Calculated properties

crystal	symmetry	functional	result
monoclinic Co<sub>3</sub>NiC<sub>2</sub>	Pm	PBEsol	unit cell volume (Z = 1) 53.36 Å³; volume per atom 8.893 Å³
orthorhombic La<sub>2</sub>HfSe<sub>5</sub>	Pnma	r²SCAN	unit cell volume 801.0 Å³; number of formula units Z 4
tetragonal Ba<sub>2</sub>Sr<sub>2</sub>As<sub>2</sub>O	I4/mmm	r2SCAN+rVV10	unit cell volume 409.9 Å³; number of atoms in the cell 14
tetragonal Hf<sub>2</sub>ZrTiPd<sub>4</sub>Ge<sub>8</sub>	I4mm	HSE06	unit cell volume 534.3 Å³; number of formula units Z 2
Hg4Zr9N6	R-3m	r²SCAN	unit cell volume (hexagonal axes) 900.0 Å³; number of atoms in the cell 57
monoclinic LaNbSe<sub>4</sub>	P2<sub>1</sub>/c	r2SCAN+rVV10	unit cell volume 608.4 Å³; number of formula units Z 4
tetragonal Mg<sub>3</sub>TiPd<sub>4</sub>	P4/mmm	r²SCAN	unit cell volume 126.8 Å³; number of atoms in the cell 8
cubic Na<sub>3</sub>LuO<sub>3</sub>	Pm-3m	PET-OMAD-S (machine-learned potential)	unit cell volume (7 atoms) 97.12 Å³; volume per atom 13.87 Å³